Simulation summary

With r2SCAN meta-GGA, we obtain for LaZr2F11 (space group Ibam) (at 300 K) a lattice thermal conductivity within one 100 nm grain (a) of 1.2 W/(m K), a lattice thermal conductivity within one 100 nm grain (b) of 1.1 W/(m K) and a lattice thermal conductivity within one 100 nm grain (c) of 0.65 W/(m K).

With r²SCANh, we obtain for α-Mg3Bi2 (space group P-3m1) a lattice constant a of 4.657 Å and a lattice constant c of 7.386 Å. Experiment gives it a = 4.67, c = 7.4 Å (anti-La2O3 type (D5_2)).

Calculations on ZnGa2SiO6 (space group P42/nmc) with r2SCAN meta-GGA yield a net moment of 0.0 μB/atom.

Calculations on MgHgTe2 (space group I-42d) with r²SCAN+rVV10 yield a calculated least direct gap with spin-orbit coupling of 1.02 eV.

Calculations on electrons in BaCl2·2H2O (space group P2_1/c) with r²SCAN + SOC yield a Seebeck coefficient at 600 K (doping 1e+18 per cm³) of -470 μV/K, a Seebeck coefficient at 600 K (doping 1e+19 per cm³) of -276 μV/K and a Seebeck coefficient at 600 K (doping 1e+20 per cm³) of -108 μV/K.

With r²SCAN+SOC, we obtain for a neutral zirconium vacancy defect (VZr) (site 1 of 2) in Zr3TiN4 (space group I4/mmm) (32-atom cell) a density of states within about 0.4 eV of the Fermi level of 0.336 states/eV per atom.

With r2SCAN meta-GGA, we obtain for CsAs3O8 (space group C2/c) an electron Frohlich coupling of 2.78, an electron polaron binding of 138 meV, an electron polaron mass of 0.88 m_e, a hole Frohlich coupling of 6.94 and a mean longitudinal polar phonon of 48 meV.

Calculations on Sr2PaO4 (space group Pbam) with r2SCAN meta-GGA yield an energy of formation of -3.4 eV/atom.

Calculations on RbNaCu2F6 (space group Pmmm) with r²SCAN+U yield an electrons per atom (filled shells, Rb 4p) of 6.0, a band centre from the valence band top (filled shells, Rb 4p) of -8.81 eV, an electrons per atom (filled shells, Cu 3d) of 9.1, a band centre from the valence band top (filled shells, Cu 3d) of -3.78 eV, an electrons per atom (filled shells, F 2p) of 5.8 and a band centre from the valence band top (filled shells, F 2p) of -3.53 eV.

Calculations on zinc-blende GaAs with r2SCAN meta-GGA yield a highest mode slope of 4.4 cm-1/GPa, a highest mode Gruneisen parameter of 1.21, a least Gruneisen parameter of modes from 50 cm-1 of 1.21 and a bulk modulus of 73 GPa. Experiment gives GaAs (F-43m) a bulk modulus of 75.3 GPa (298 K, adiabatic).

With r²SCAN with HSE06 band edges, we obtain for a hafnium interstitial (Hf_i) in Li2HfO3 (space group C2/c) (in the growth that favours it most) (remark: further charges may be stable) a formation energy with Fermi level at valence band top (charge 0) of 5.29 eV and a formation energy with Fermi level at valence band top (charge -1) of 10.94 eV.

With r²SCAN shifted to the HSE06 gap + SOC, we obtain for double perovskite Sr2CaUO6 a refractive index at 589 nm (at 17° from c) of 1.93, a refractive index at 589 nm (along b) of 1.94 and a refractive index at 589 nm (at 18° from a) of 1.95.